Simulation summary

According to r2SCAN, 1H-CaAlSi has a vib. entropy (50 K) of 6.6 J/(mol K), a vib. entropy (100 K) of 25.5 J/(mol K), a vib. entropy (200 K) of 60.0 J/(mol K), a vib. entropy (298 K) of 85.2 J/(mol K), a vib. entropy (600 K) of 134.4 J/(mol K) and a vib. entropy (1000 K) of 171.9 J/(mol K).
According to r2SCAN, LaV2Al20 (Fd-3m) has a vib. entropy (50 K) of 28 J/(mol K), a vib. entropy (100 K) of 138 J/(mol K), a vib. entropy (200 K) of 384 J/(mol K), a vib. entropy (298 K) of 577 J/(mol K), a vib. entropy (600 K) of 952 J/(mol K) and a vib. entropy (1000 K) of 1240 J/(mol K).
According to r2SCAN+rVV10, Cs4ZrO4 (P21/c) has a vib. entropy (50 K) of 70.2 J/(mol K), a vib. entropy (100 K) of 153.9 J/(mol K), a vib. entropy (200 K) of 268.2 J/(mol K), a vib. entropy (298 K) of 344.7 J/(mol K), a vib. entropy (600 K) of 492.3 J/(mol K) and a vib. entropy (1000 K) of 603.9 J/(mol K).
At the r2SCAN level, NiGaS2 (I212121) shows a vib. entropy (50 K) of 11.2 J/(mol K), a vib. entropy (100 K) of 35.6 J/(mol K), a vib. entropy (200 K) of 80.4 J/(mol K), a vib. entropy (298 K) of 114.0 J/(mol K), a vib. entropy (600 K) of 179.6 J/(mol K) and a vib. entropy (1000 K) of 229.6 J/(mol K).
According to r2SCAN, DyAsO4 (I41/amd) has a vib. entropy (50 K) of 7.2 J/(mol K), a vib. entropy (100 K) of 30.0 J/(mol K), a vib. entropy (200 K) of 78.6 J/(mol K), a vib. entropy (298 K) of 118.2 J/(mol K), a vib. entropy (600 K) of 205.2 J/(mol K) and a vib. entropy (1000 K) of 277.2 J/(mol K).
According to r2SCAN+U+rVV10, CoMn2O6 (C2/m) has a vib. entropy (50 K) of 5.4 J/(mol K), a vib. entropy (100 K) of 20.7 J/(mol K), a vib. entropy (200 K) of 67.5 J/(mol K), a vib. entropy (298 K) of 118.8 J/(mol K), a vib. entropy (600 K) of 245.7 J/(mol K) and a vib. entropy (1000 K) of 352.8 J/(mol K).
At the r2SCAN+rVV10 level, Sr2CaSnSe4 (P2/m) shows a vib. entropy (50 K) of 45.6 J/(mol K), a vib. entropy (100 K) of 131.2 J/(mol K), a vib. entropy (200 K) of 252.0 J/(mol K), a vib. entropy (298 K) of 328.0 J/(mol K), a vib. entropy (600 K) of 464.8 J/(mol K) and a vib. entropy (1000 K) of 566.4 J/(mol K).
At the r2SCAN level, BaCa(SeO4)2 (R-3) shows a vib. entropy (50 K) of 32 J/(mol K), a vib. entropy (100 K) of 95 J/(mol K), a vib. entropy (200 K) of 200 J/(mol K), a vib. entropy (298 K) of 282 J/(mol K), a vib. entropy (600 K) of 457 J/(mol K) and a vib. entropy (1000 K) of 601 J/(mol K).
According to r2SCAN, KCr3S5 (C2/m) has a vib. entropy (50 K) of 13.5 J/(mol K), a vib. entropy (100 K) of 58.5 J/(mol K), a vib. entropy (200 K) of 155.7 J/(mol K), a vib. entropy (298 K) of 230.4 J/(mol K), a vib. entropy (600 K) of 378.0 J/(mol K) and a vib. entropy (1000 K) of 490.5 J/(mol K).
At the r2SCAN+rVV10 level, Ge2Se3 (R-3m) shows a vib. entropy (50 K) of 24.5 J/(mol K), a vib. entropy (100 K) of 73.5 J/(mol K), a vib. entropy (200 K) of 146.5 J/(mol K), a vib. entropy (298 K) of 193.5 J/(mol K), a vib. entropy (600 K) of 279.0 J/(mol K) and a vib. entropy (1000 K) of 342.0 J/(mol K).
According to r2SCAN, tau-boride Ta2Ni21B6 has a vib. entropy (50 K) of 35 J/(mol K), a vib. entropy (100 K) of 165 J/(mol K), a vib. entropy (200 K) of 455 J/(mol K), a vib. entropy (298 K) of 684 J/(mol K), a vib. entropy (600 K) of 1146 J/(mol K) and a vib. entropy (1000 K) of 1505 J/(mol K).
According to r2SCAN, Ni2Zn3Ge (Fd-3m) has a vib. entropy (50 K) of 22.8 J/(mol K), a vib. entropy (100 K) of 73.8 J/(mol K), a vib. entropy (200 K) of 155.4 J/(mol K), a vib. entropy (298 K) of 210.6 J/(mol K), a vib. entropy (600 K) of 312.0 J/(mol K) and a vib. entropy (1000 K) of 387.6 J/(mol K).
At the r2SCAN+U level, FeGaSbO6 (C2/c) shows a vib. entropy (50 K) of 9.0 J/(mol K), a vib. entropy (100 K) of 35.1 J/(mol K), a vib. entropy (200 K) of 99.9 J/(mol K), a vib. entropy (298 K) of 160.2 J/(mol K), a vib. entropy (600 K) of 293.4 J/(mol K) and a vib. entropy (1000 K) of 403.2 J/(mol K).
At the r2SCAN+rVV10 level, CdPo (F-43m) shows a vib. entropy (50 K) of 28.8 J/(mol K), a vib. entropy (100 K) of 55.0 J/(mol K), a vib. entropy (200 K) of 86.8 J/(mol K), a vib. entropy (298 K) of 106.2 J/(mol K), a vib. entropy (600 K) of 140.8 J/(mol K) and a vib. entropy (1000 K) of 166.2 J/(mol K).
According to r2SCAN+U, MgNiCo3O8 (R-3m) has a vib. entropy (50 K) of 6 J/(mol K), a vib. entropy (100 K) of 34 J/(mol K), a vib. entropy (200 K) of 112 J/(mol K), a vib. entropy (298 K) of 191 J/(mol K), a vib. entropy (600 K) of 380 J/(mol K) and a vib. entropy (1000 K) of 536 J/(mol K).
At the r2SCAN level, ferruccite (NaBF4) shows a vib. entropy (50 K) of 16.2 J/(mol K), a vib. entropy (100 K) of 48.0 J/(mol K), a vib. entropy (200 K) of 99.6 J/(mol K), a vib. entropy (298 K) of 138.6 J/(mol K), a vib. entropy (600 K) of 223.2 J/(mol K) and a vib. entropy (1000 K) of 293.4 J/(mol K). In the lab, NaBF4 (Cmcm) shows a standard entropy of 145.3 J/(mol K) (orthorhombic, 298 K).
At the r2SCAN level, Y3Cu3Sb4 (I-43d) shows a vib. entropy (50 K) of 42 J/(mol K), a vib. entropy (100 K) of 139 J/(mol K), a vib. entropy (200 K) of 285 J/(mol K), a vib. entropy (298 K) of 379 J/(mol K), a vib. entropy (600 K) of 550 J/(mol K) and a vib. entropy (1000 K) of 677 J/(mol K).
At the r2SCAN+U level, MgMnTeO6 (P-31c) shows a vib. entropy (50 K) of 4.5 J/(mol K), a vib. entropy (100 K) of 23.4 J/(mol K), a vib. entropy (200 K) of 78.3 J/(mol K), a vib. entropy (298 K) of 132.3 J/(mol K), a vib. entropy (600 K) of 261.0 J/(mol K) and a vib. entropy (1000 K) of 368.1 J/(mol K).
According to r2SCAN, wurtzite-stannite Cu2MnGeS4 has a vib. entropy (50 K) of 27.2 J/(mol K), a vib. entropy (100 K) of 80.8 J/(mol K), a vib. entropy (200 K) of 174.4 J/(mol K), a vib. entropy (298 K) of 243.2 J/(mol K), a vib. entropy (600 K) of 375.2 J/(mol K) and a vib. entropy (1000 K) of 475.2 J/(mol K).
At the r2SCAN+rVV10 level, RbCdCl3 (Pnma) shows a vib. entropy (50 K) of 32.5 J/(mol K), a vib. entropy (100 K) of 83.5 J/(mol K), a vib. entropy (200 K) of 156.0 J/(mol K), a vib. entropy (298 K) of 203.0 J/(mol K), a vib. entropy (600 K) of 288.5 J/(mol K) and a vib. entropy (1000 K) of 352.0 J/(mol K).
According to r2SCAN, Sr2ZnScO5 (Cmc21) has a vib. entropy (50 K) of 14.4 J/(mol K), a vib. entropy (100 K) of 55.8 J/(mol K), a vib. entropy (200 K) of 144.0 J/(mol K), a vib. entropy (298 K) of 215.1 J/(mol K), a vib. entropy (600 K) of 359.1 J/(mol K) and a vib. entropy (1000 K) of 470.7 J/(mol K).
According to r2SCAN, Gd3Bi5O12 (I-43m) has a vib. entropy (50 K) of 64 J/(mol K), a vib. entropy (100 K) of 180 J/(mol K), a vib. entropy (200 K) of 380 J/(mol K), a vib. entropy (298 K) of 534 J/(mol K), a vib. entropy (600 K) of 848 J/(mol K) and a vib. entropy (1000 K) of 1094 J/(mol K).
At the r2SCAN+U level, Sr4CrTaO8 (Cmmm) shows a vib. entropy (50 K) of 24 J/(mol K), a vib. entropy (100 K) of 90 J/(mol K), a vib. entropy (200 K) of 223 J/(mol K), a vib. entropy (298 K) of 328 J/(mol K), a vib. entropy (600 K) of 545 J/(mol K) and a vib. entropy (1000 K) of 717 J/(mol K).
At the r2SCAN+rVV10 level, Y2Te2S (Ibam) shows a vib. entropy (50 K) of 29.5 J/(mol K), a vib. entropy (100 K) of 79.0 J/(mol K), a vib. entropy (200 K) of 150.5 J/(mol K), a vib. entropy (298 K) of 196.5 J/(mol K), a vib. entropy (600 K) of 281.5 J/(mol K) and a vib. entropy (1000 K) of 345.0 J/(mol K).